First-principles data

Crystal	Space group	Functional	Result
YRhSi	P4/nmm	r2SCAN meta-GGA	formation energy -1.07 eV per atom
Mg₂InC	P3m1, #156	a learned potential, harmonic, on a structure that the potential relaxed and DFT didn't	lowest optical phonon at Γ (negative if imaginary) by a learned potential -13 cm⁻¹; highest phonon at Γ without the LO shift by a learned potential 1561 cm⁻¹; lowest phonon among the waves that double the cell (negative if imaginary) by a learned potential -17 cm⁻¹; most imaginary phonon (negative, or 0 if there is none) by a learned potential -17 cm⁻¹; top of the phonon spectrum by a learned potential 1608 cm⁻¹
Pd₂Cd₅Au	Cmmm, #65	vdW-DF3-opt1	volume 17.8 Å³ per atom
BaMg₂O₃	Immm, #71	TASK	calculated band gap 4.72 eV